- Pd4Sr3Zn2 (No. 12): r²SCAN mean Bader basin volume (Sr) 19.2 Å³, mean Bader basin volume (Pd) 27.6 Å³, mean Bader basin volume (Zn) 18.6 Å³
- Ce2F4S (No. 166): r2SCAN+U mean Bader basin volume (Ce) 17.3 Å³, mean Bader basin volume (S) 28.5 Å³, mean Bader basin volume (F) 11.8 Å³
- GeRh4Sb3 (No. 6): r²SCAN mean Bader basin volume (Rh) 17.4 Å³, mean Bader basin volume (Ge) 15.4 Å³, mean Bader basin volume (Sb) 19.1 Å³
- As2CsRu2 (No. 139): r²SCAN mean Bader basin volume (Cs) 34.9 Å³, mean Bader basin volume (Ru) 18.9 Å³, mean Bader basin volume (As) 24.6 Å³
- Ga3Pd (No. 62): r²SCAN mean Bader basin volume (Pd) 18.7 Å³, mean Bader basin volume (Ga) 15.8 Å³
- C28H22CuN4O6 (P-1): r2SCAN+rVV10 mean Bader basin volume (N) 12.3 Å³, mean Bader basin volume (H) 6.3 Å³, mean Bader basin volume (Cu) 10.0 Å³, mean Bader basin volume (C) 9.9 Å³, mean Bader basin volume (O) 16.7 Å³
- C14H14BrNO (P-1): r2SCAN+rVV10 mean Bader basin volume (C) 10.3 Å³, mean Bader basin volume (H) 5.6 Å³, mean Bader basin volume (O) 21.6 Å³, mean Bader basin volume (N) 10.9 Å³, mean Bader basin volume (Br) 41.4 Å³
- Ga2N3Ti5 (No. 166): r²SCAN mean Bader basin volume (Ga) 20.8 Å³, mean Bader basin volume (Ti) 9.3 Å³, mean Bader basin volume (N) 11.3 Å³
- FeRuScTa (No. 99): r²SCAN mean Bader basin volume (Sc) 10.2 Å³, mean Bader basin volume (Ta) 14.0 Å³, mean Bader basin volume (Fe) 16.7 Å³, mean Bader basin volume (Ru) 20.6 Å³
- Ca3PtZn (No. 14): r²SCAN mean Bader basin volume (Ca) 16.9 Å³, mean Bader basin volume (Pt) 43.5 Å³, mean Bader basin volume (Zn) 39.4 Å³
- F6HfSn (No. 12): r²SCAN mean Bader basin volume (Hf) 9.8 Å³, mean Bader basin volume (Sn) 20.7 Å³, mean Bader basin volume (F) 17.9 Å³
- Au5Rh (No. 8): r²SCAN mean Bader basin volume (Rh) 15.3 Å³, mean Bader basin volume (Au) 17.3 Å³
- Au4LaY (No. 123): r²SCAN mean Bader basin volume (La) 20.1 Å³, mean Bader basin volume (Y) 14.5 Å³, mean Bader basin volume (Au) 24.9 Å³
- InK4Np3Se8 (No. 166): r2SCAN+rVV10 mean Bader basin volume (K) 21.5 Å³, mean Bader basin volume (In) 18.3 Å³, mean Bader basin volume (Np) 22.2 Å³, mean Bader basin volume (Se) 37.9 Å³
- Cs2Cu2HfTe4 (No. 21): r2SCAN+rVV10 mean Bader basin volume (Cs) 37.3 Å³, mean Bader basin volume (Cu) 17.1 Å³, mean Bader basin volume (Hf) 16.4 Å³, mean Bader basin volume (Te) 42.6 Å³
- Hf5Mn4Pd (No. 123): r²SCAN mean Bader basin volume (Hf) 15.4 Å³, mean Bader basin volume (Mn) 18.1 Å³, mean Bader basin volume (Pd) 21.0 Å³
- MnRh5S (No. 123): r²SCAN mean Bader basin volume (Mn) 10.0 Å³, mean Bader basin volume (Rh) 15.1 Å³, mean Bader basin volume (S) 12.0 Å³
- Ba2CeCrO6 (No. 139): r2SCAN+U mean Bader basin volume (Ba) 22.2 Å³, mean Bader basin volume (Ce) 14.7 Å³, mean Bader basin volume (Cr) 6.8 Å³, mean Bader basin volume (O) 13.0 Å³
- Y8IrIn2 (C2/m): r²SCAN mean Bader basin volume (Y) 22.5 Å³, mean Bader basin volume (Ir) 43.9 Å³, mean Bader basin volume (In) 44.5 Å³
- CoFe2Pt2 (No. 12): r²SCAN mean Bader basin volume (Fe) 10.3 Å³, mean Bader basin volume (Co) 11.0 Å³, mean Bader basin volume (Pt) 17.7 Å³
- K2Mg(SeO3)2 (R-3m): r²SCAN mean Bader basin volume (K) 18.3 Å³, mean Bader basin volume (Mg) 4.8 Å³, mean Bader basin volume (Se) 13.8 Å³, mean Bader basin volume (O) 15.7 Å³
- AgInLaY (No. 216): r²SCAN mean Bader basin volume (La) 24.7 Å³, mean Bader basin volume (Y) 19.0 Å³, mean Bader basin volume (Ag) 30.4 Å³, mean Bader basin volume (In) 36.8 Å³
- AsLaOTa (No. 129): r²SCAN mean Bader basin volume (La) 19.4 Å³, mean Bader basin volume (Ta) 18.2 Å³, mean Bader basin volume (As) 27.2 Å³, mean Bader basin volume (O) 13.1 Å³
- Ca2Pd3Ag (P63/mmc): r²SCAN mean Bader basin volume (Ca) 14.0 Å³, mean Bader basin volume (Pd) 22.6 Å³, mean Bader basin volume (Ag) 21.0 Å³
- CH4N6 (P21/c): r2SCAN+rVV10 mean Bader basin volume (C) 5.1 Å³, mean Bader basin volume (H) 2.9 Å³, mean Bader basin volume (N) 13.6 Å³
- Hf4Ni3P8 (No. 115): r²SCAN mean Bader basin volume (Hf) 12.4 Å³, mean Bader basin volume (Ni) 10.8 Å³, mean Bader basin volume (P) 17.4 Å³
- BaIn6Pd (No. 123): r²SCAN mean Bader basin volume (Ba) 29.2 Å³, mean Bader basin volume (Pd) 22.9 Å³, mean Bader basin volume (In) 26.8 Å³
- AsAu2Ca2P (No. 187): r²SCAN mean Bader basin volume (Ca) 13.6 Å³, mean Bader basin volume (Au) 26.3 Å³, mean Bader basin volume (As) 25.3 Å³, mean Bader basin volume (P) 24.5 Å³
- Al2P4Sr3 (No. 58): r2SCAN+rVV10 mean Bader basin volume (Sr) 19.6 Å³, mean Bader basin volume (Al) 7.0 Å³, mean Bader basin volume (P) 38.0 Å³
- Cl2I4Tl2Zr (No. 12): r2SCAN+rVV10 mean Bader basin volume (Tl) 33.0 Å³, mean Bader basin volume (Zr) 13.1 Å³, mean Bader basin volume (I) 43.7 Å³, mean Bader basin volume (Cl) 30.0 Å³
- Cs2PdPo2 (No. 71): r2SCAN+rVV10 mean Bader basin volume (Cs) 40.3 Å³, mean Bader basin volume (Pd) 26.9 Å³, mean Bader basin volume (Po) 46.9 Å³
- CmCrPo2O (No. 12): r²SCAN mean Bader basin volume (Cm) 19.9 Å³, mean Bader basin volume (Cr) 12.9 Å³, mean Bader basin volume (Po) 37.2 Å³, mean Bader basin volume (O) 12.8 Å³